DFT results

FrNiAlF6 [Imma] was studied in r2SCAN+U, where its d_NN(Al–F) equals 1.80 Å, its d_NN(Ni–F) equals 1.98 Å and its d_NN(Fr–F) equals 3.04 Å.
a (116)-oriented ScNi2Ge3 surface [I4/mmm] (ISPIN = 1) was studied in r2SCAN meta-GGA, where its work function Φ equals 4.4 eV.
Within PET-OMat-S (machine-learned potential), Ir5RhSi4 [C2/m] ((001)-plane biaxial strain: +2.4%) is found to have a lowest optical phonon frequency at Γ (imaginary shown as negative) of 69.49 cm^-1.
Within r2SCAN shifted to the HSE06 gap, Li2PdTeO6 [R3] is found to have a photon energy hν at the 1 per micron onset of direct absorption of 3.70 eV, a calculated absorption onset relative to the band gap of 0.01 eV, a photon energy hν at the 10 per micron onset of direct absorption of 3.90 eV, a linear absorption coefficient (direct transitions, 589 nm) of 0.00 per μm and a maximum theoretical PV efficiency for a 0.5-micrometer-thick absorber (direct absorption only) of 0.6 %.